DFT results

monoclinic Ac2MgFeO6 (actinium magnesium iron oxide) (C2/m, no. 12) by r²SCAN+U → m* of holes at 12° from the normal to (100) 1.3 m_0, mh* (12° from c) 3.4 m_0, mh* (∥ b) 4.0 m_0